| Compound | Space group | Method | Drude plasma energy ħΩ_p [eV] | r.m.s. Fermi speed [×10⁵ m/s] | ρ_0λ product [×10⁻¹⁶ Ω m²] | Lowest plasma frequency ω_p [eV] | Largest intraband plasma frequency [eV] | ρλ product along the best axis [×10⁻¹⁶ Ω m²] |
|---|---|---|---|---|---|---|---|---|
| orthorhombic IrNiSn2 | Pmma, No. 51 | DFT (r2SCAN) | 5.53 | 6.72 | 11.5 | 4.82 | 6.21 | 9.59 |
| tetragonal Ge3InPd4Sr2 | P-4m2, No. 115 | DFT (r2SCAN) | 4.61 | 5.77 | 13.8 | 3.39 | 5.10 | 11.0 |
| orthorhombic Ag3GaSr2 | Fmmm, No. 69 | DFT (r2SCAN) | 3.79 | 4.56 | 17.8 | 3.11 | 4.17 | 15.6 |
| hexagonal AgGa3Y2 | P6_3/mmc, No. 194 | DFT (r2SCAN) | 2.07 | 2.73 | 38.1 | 1.86 | 2.17 | 35.3 |